DFT results

formula  space group  case  theory  heat of solution of La on Ti's site [eV]  heat of solution of La on Ti's site at saturation [eV]  change of volume by one atom of La on Ti's site [Å³]
TiCoPt2  P4/mmm  dilute La impurity  DFT-r2SCAN  0.44  2.69  15.1